FeCoAs4 in P2/m | r2SCAN meta-GGA | average Bader volume of Fe: 10.6 Å³ | average Bader volume of Co: 11.1 Å³ | average Bader volume of As: 17.5 Å³